DFT results

With the study of adsorption in HSE06+D4 (starting from r2SCAN's structures), we obtain for a Mg₂ZnO₃(110) slab (Cmc2₁) (remark: at this coverage) an adsorption energy of H by HSE06+D4 of 0.766 eV.